SrAl₄Sb₂O₁₂ [I4/m, no. 87] (T = 300 K) was studied in r2SCAN, where its lattice thermal conductivity equals 5.3 W/(m K), its isotopically pure lattice thermal conductivity equals 5.3 W/(m K), its lattice thermal conductivity in 100 nm grains equals 3.8 W/(m K), its lattice thermal diffusivity equals 2.1 mm²/s, its isochoric heat capacity equals 2.56 MJ/(m³ K) and its heat capacity weighted anharmonic linewidth percent of frequency equals 1.3. Within r2SCAN, Ru₇IrO₁₆ [Immm, no. 71] (T = 300 K) is found to have a lattice thermal conductivity (a) of 44 W/(m K), a lattice thermal conductivity (b) of 46 W/(m K) and a lattice thermal conductivity (c) of 56 W/(m K).